Q: What does r²SCAN+rVV10 shifted to the HSE06 gap give for trigonal Cs3Gd2Cl9 [P-3m1]?
A: The absorption threshold for vertical transitions at α = 1 μm⁻¹ is 6.02 eV, the calculated energy difference ΔE (absorption onset minus band gap) is 0.16 eV, the absorption threshold for vertical transitions at α = 10 μm⁻¹ is 6.90 eV, the α_direct at λ = 589 nm is 0.00 per μm and the ideal solar cell efficiency for a 0.5 μm thick absorber with direct absorption only is 0.0 %.

Q: What does r²SCAN shifted to the HSE06 gap give for KTP-type rubidium titanyl arsenate?
A: The absorption threshold for vertical transitions at α = 1 μm⁻¹ is 4.86 eV, the calculated energy difference ΔE (absorption onset minus band gap) is 0.02 eV, the absorption threshold for vertical transitions at α = 10 μm⁻¹ is 4.95 eV, the α_direct at λ = 589 nm is 0.00 per μm and the ideal solar cell efficiency for a 0.5 μm thick absorber with direct absorption only is 0.0 %.

Q: What does r²SCAN shifted to the HSE06 gap give for CsBeH3 [C2/m]?
A: The absorption threshold for vertical transitions at α = 1 μm⁻¹ is 5.68 eV, the calculated energy difference ΔE (absorption onset minus band gap) is 0.48 eV, the absorption threshold for vertical transitions at α = 10 μm⁻¹ is 6.15 eV, the α_direct at λ = 589 nm is 0.00 per μm and the ideal solar cell efficiency for a 0.5 μm thick absorber with direct absorption only is 0.0 %.

Task: estimate the r²SCAN+rVV10 shifted to the HSE06 gap result for tetragonal Rb2GeBr2F4 [I4/mmm].
Answer: absorption threshold for vertical transitions at α = 1 μm⁻¹ 5.91 eV, calculated energy difference ΔE (absorption onset minus band gap) 0.61 eV, absorption threshold for vertical transitions at α = 10 μm⁻¹ 6.22 eV, α_direct at λ = 589 nm 0.00 per μm and ideal solar cell efficiency for a 0.5 μm thick absorber with direct absorption only 0.0 %